Computed values

Ga2Mg2O2Se3 in No. 164
functional: PBEsol+D3(BJ)
cell volume: 159.3 Å³
number of atoms in the cell: 9

Sc4BSb2 in No. 139
functional: PET-OMAD-S (machine-learned potential)
cell volume: 297.7 Å³
number of formula units Z: 2

PuHgAc2O8 in No. 10
functional: r²SCAN
cell volume (12 atoms): 197.4 Å³
volume per atom: 16.45 Å³

CoRbKF6 in No. 216
functional: PBEsol
remark: doubtful
cell volume (36 atoms): 559.9 Å³

rutile TiO2 in No. 136
functional: r2SCAN+D3(BJ)-ATM
cell volume (Z = 2): 62.07 Å³

SrTiGe in P4/nmm
functional: SevenNet-0 (machine-learned potential)
remark: doubtful: it relaxed to a cell whose proportions differ from the given one's by over 8%
cell volume (Z = 2): 176.2 Å³

InB2AlP4 in No. 6
functional: PBEsol
cell volume: 134.3 Å³
number of formula units Z: 1
volume per atom: 16.79 Å³

Al2CuO4 in No. 227
functional: CHGNet 0.3.0 (machine-learned potential)
cell volume (Z = 8): 542.0 Å³

NbO in No. 187
functional: r²SCAN
cell volume: 22.30 Å³
number of atoms in the cell: 2

Al2Rh4NbTi in No. 25
functional: r²SCAN
cell volume (Z = 1): 117.5 Å³
volume per atom: 14.68 Å³

CrLiSiO4 in No. 63
functional: r2SCAN+U
cell volume (Z = 4): 264.6 Å³

ordered Ge0.1Si0.9 in No. 119
functional: SevenNet-l3i5 (machine-learned potential)
cell volume: 414.8 Å³
number of atoms in the cell: 20
volume per atom: 20.74 Å³

Y2O2Se in No. 139
functional: PET-OMat-S (machine-learned potential)
cell volume: 178.8 Å³
number of formula units Z: 2

AlKSi in No. 187
functional: r2SCAN+D4
cell volume (Z = 1): 84.17 Å³
volume per atom: 28.06 Å³

rock-salt HfN in Fm-3m
functional: PBEsol
cell volume (Z = 4): 90.54 Å³

Rh2IrTa3Zr6 in No. 65
functional: BEEF-vdW
cell volume (24 atoms): 461.8 Å³

NiAsSe3 in No. 12
functional: r2SCAN+rVV10
cell volume (20 atoms): 446.8 Å³

alpha-cristobalite-like CO2
functional: PBE
cell volume: 93.98 Å³
number of atoms in the cell: 12

LaBaGe2 in No. 63
functional: PET-OMat-S (machine-learned potential)
cell volume (16 atoms): 488.4 Å³

B2 ScMg
functional: PBEsol
cell volume: 45.26 Å³
number of formula units Z: 1

Co2Al2PbSi in Imma
functional: r2SCAN+rVV10
cell volume (24 atoms): 367.5 Å³
volume per atom: 15.31 Å³

Sr2TiSnO6 in Pmm2
functional: r²SCAN
cell volume: 127.6 Å³
number of atoms in the cell: 10

Mo2W2TiHf in No. 44
functional: WC
cell volume: 208.3 Å³
number of atoms in the cell: 12
volume per atom: 17.36 Å³

PdK2F5 in No. 123
functional: r2SCAN+rVV10
cell volume: 136.6 Å³
number of formula units Z: 1

AlN in F-43m
functional: r²SCAN
cell volume: 83.30 Å³
number of formula units Z: 4
volume per atom: 10.41 Å³

BiYLa2Te2 in No. 5
functional: PET-OMAD-S (machine-learned potential)
cell volume (12 atoms): 384.0 Å³

AuAgK2S2 in No. 59
functional: PBEsol
cell volume: 291.7 Å³
number of formula units Z: 2

CdCaO2 in No. 123
functional: RPBE
cell volume: 62.12 Å³
number of formula units Z: 1
volume per atom: 15.53 Å³

TlTh2CN in No. 119
functional: r²SCAN
cell volume (10 atoms): 230.8 Å³

Al4GeO8 in No. 216
functional: r²SCAN
cell volume (Z = 4): 497.6 Å³

Ga2Hf3 in No. 127
functional: r²SCAN
cell volume: 191.1 Å³
number of formula units Z: 2

ReLi2Cl6 in No. 148
functional: r2SCAN+D3(BJ)
cell volume (hexagonal axes, Z = 3): 574.8 Å³